Mg3AuN (space group Pm-3m, No. 221) by r2SCAN -> energy above hull 81 meV/atom, cohesive energy 3.33 eV/atom, states at Fermi level 0.26 per eV per atom, unenhanced Sommerfeld coefficient 3.00 mJ/(mol K²), density 6.22 g/cm³, formation energy with spin-orbit coupling -0.667 eV/atom
CoNi8Sn2S2 (space group I-4m2, No. 119) by r2SCAN -> energy above hull 39 meV/atom, cohesive energy 4.40 eV/atom, states at Fermi level 0.49 per eV per atom, unenhanced Sommerfeld coefficient 14.9 mJ/(mol K²), density 8.14 g/cm³, formation energy with spin-orbit coupling -0.213 eV/atom